Simulation summary

formula & symmetry & theory & remark & result \\
\hline
YC & No. 187 & SevenNet-l3i5 (machine-learned potential) & - & unit-cell volume (Z = 1) 30.47 Å³ \\
SrAg2S2 & P-3m1 & r²SCAN & - & cell volume V 111.5 Å³; number of atoms in the cell 5 \\
Al3BC & No. 194 & HSE & - & conventional cell volume (10 atoms) 120.5 Å³ \\
Mn5NiSn2N2 & No. 139 & GGA-PBEsol & doubtful & cell volume 229.1 Å³; number of atoms in the cell 20 \\
Cs8Te & No. 87 & r²SCAN & - & unit cell volume 1835 Å³; number of atoms in the cell 18 \\
TiVMoTe6 & No. 8 & vdW-DF-C09 & - & cell volume (Z = 2) 449.9 Å³ \\
Cd4Te2SeS & No. 111 & SevenNet-l3i5 (machine-learned potential) & - & volume of the conventional unit cell 255.8 Å³; number of formula units Z 1 \\
ZrPt5Cu2 & No. 139 & r²SCAN & - & cell volume (Z = 2) 237.9 Å³ \\
monoclinic NiP2 & No. 15 & AM05 & - & volume of the unit cell 169.8 Å³; number of atoms in the cell 12 \\
GaIn3P3As & No. 6 & r²SCAN & - & cell volume 199.8 Å³; number of atoms in the cell 8 \\
Cr2Ir2CoNi & Pm & PET-OMat-S (machine-learned potential) & - & cell volume V 73.41 Å³; number of formula units Z 1; volume per atom 12.23 Å³ \\
HNiO2 & No. 63 & r²SCAN & - & conventional cell volume 122.6 Å³; number of formula units Z 4 \\
LiGaSiTe4 & No. 82 & r2SCAN+rVV10 & - & volume of the conventional unit cell 425.0 Å³; number of atoms in the cell 14 \\
MoNi4Ru & No. 63 & r²SCAN & - & cell volume V 280.6 Å³; number of formula units Z 4 \\
ScYO3 & No. 155 & GGA-PBEsol & - & volume of the conventional unit cell (hexagonal axes, 30 atoms) 385.6 Å³ \\
Ru3Ge2 & No. 62 & r²SCAN & - & unit cell volume 304.2 Å³; number of atoms in the cell 20 \\
Cs2BiAsO4 & No. 5 & GGA-PBEsol & - & unit-cell volume (16 atoms) 371.7 Å³ \\
AuCd2AlTe4 & No. 121 & AM05 & - & unit-cell volume (16 atoms) 512.8 Å³ \\
AgZrRuRh & No. 216 & rSCAN & - & unit cell volume (Z = 4) 260.5 Å³ \\
TiRh7 & Fm-3m & r²SCAN & - & volume of the conventional unit cell 442.2 Å³; number of formula units Z 4 \\
MgTi2Ir2 & P4/mbm & MACE-MPA-0 (machine-learned potential) & - & conventional cell volume (Z = 2) 163.2 Å³ \\
hexagonal FeGe & No. 191 & r²SCAN & doubtful & cell volume (Z = 3) 88.73 Å³ \\
TiSe15O32 & Cm & HSE06+D3 & - & unit cell volume (Z = 2) 1376 Å³ \\
Zr3Sn & No. 82 & BEEF-vdW & - & unit cell volume 755.2 Å³; number of formula units Z 8 \\
Al4PAs3 & No. 25 & GFN1-xTB (tight binding) & - & unit cell volume 172.4 Å³; number of formula units Z 1 \\
CsYSeTe & No. 160 & PET-MAD-S 1.6 (machine-learned potential) & - & cell volume (hexagonal axes, 12 atoms) 433.2 Å³ \\
YMg2S3 & No. 12 & r²SCAN & - & unit-cell volume (24 atoms) 454.8 Å³; volume per atom 18.95 Å³ \\
InAlS3 & R-3 & WC & - & volume of the unit cell (hexagonal axes, 30 atoms) 592.6 Å³ \\
KBC & No. 194 & GGA-PBEsol & - & unit cell volume (6 atoms) 68.21 Å³ \\
Rb2NaGaBi2 & No. 72 & r2SCAN+rVV10 & - & cell volume (Z = 4) 864.7 Å³ \\
W2Sn2SSe7 & P3m1 & rVV10 & - & volume of the conventional unit cell (12 atoms) 280.6 Å³ \\
LiTlCdO3 & Pmn21 & r²SCAN & - & unit-cell volume (Z = 2) 148.7 Å³ \\